L10 ZnPt [P4/mmm, No. 123] was studied in r2SCAN+rVV10, where its density equals 15.47 g/cm³, its energy above competing phases equals -88 meV/atom, its cohesive energy equals 4.53 eV/atom and its states at Fermi level equals 0.21 per eV per atom. Within r2SCAN meta-GGA, Sn₃Be₂Se₃S₃Cl₄ [P2/m, No. 10] is found to have a density of 3.18 g/cm³, an energy above competing phases of 26 meV/atom and a cohesive energy of 3.49 eV/atom.